Calculated properties

| Formula | Symmetry | Method | Result |
|---|---|---|---|
| aluminum diboride | P6/mmm, hexagonal | LDA | unit cell volume (Z = 1) 24.90 Å³ |
| kesterite SnCu$_{2}$MgSe$_{4}$ | - | PET-OMAD-S (machine-learned potential) | unit cell volume (Z = 2) 376.9 Å³ |
| MoSSe | P$\bar{3}$m1, trigonal | PBE+D3(BJ) | unit cell volume 110.7 Å³; number of atoms in the cell 6 |
| AuCdCsS$_{2}$ | Cmme, orthorhombic | revTPSS | unit cell volume 561.0 Å³; number of formula units Z 4; volume per atom 28.05 Å³ |
| Sc2Al | P63/mmc | r2SCAN | unit cell volume (6 atoms) 127.7 Å³ |
| InBaSb | Cmc2$_{1}$, orthorhombic | r2SCAN | unit cell volume 455.7 Å³; number of atoms in the cell 12; volume per atom 37.97 Å³ |
| LiNaS | F-43m | SevenNet-0 (machine-learned potential) | unit cell volume 242.2 Å³; number of formula units Z 4 |
| Mg$_{8}$Th$_{6}$Na$_{2}$RbP$_{8}$N$_{6}$H | I4/mmm, tetragonal | r2SCAN | unit cell volume 1277 Å³; number of atoms in the cell 64 |
| Au$_{2}$YSi$_{2}$ | I4/mmm, tetragonal | BEEF-vdW | unit cell volume 188.1 Å³; number of atoms in the cell 10; volume per atom 18.81 Å³ |
| InZn$_{2}$Mg | P4/mmm, tetragonal | r2SCAN | unit cell volume (Z = 1) 73.40 Å³ |
| NbPtSe4 | C2/m | vdW-DF2 | unit cell volume (Z = 2) 311.6 Å³; volume per atom 25.97 Å³ |
| GeGa4Te7 | P-3m1 | LDA | unit cell volume (Z = 1) 308.2 Å³; volume per atom 25.69 Å³ |